Calculated properties

Formula  Space group  Theory  Total spin moment [μB per formula unit]
tetragonal As$_{2}$CuYb  P4/nmm  r2SCAN  0.00
Ti2Ta5Ga3C4  P63/mmc  PBEsol  0.00